Computed values

Compound  Space group  System  Theory  Mean width of the phonons, as a share of their frequency, at 300 K by the Boltzmann equation in a learned potential [%]  Share of the lattice thermal conductivity that is tunnelling between modes at 300 K by the Boltzmann equation in a learned potential [%]  Share of the heat-carrying phonons' scattering that is by four-phonon collisions at 300 K by the Boltzmann equation in a learned potential [%]  Free path beyond which half of the heat is carried at 300 K by the Boltzmann equation in a learned potential [nm]
AgCdTe3Tl  Cm, monoclinic  temperature: 300  Boltzmann equation in PET-MAD, on a structure that the potential relaxed and DFT didn't  5.20  6.14  34.5  55.6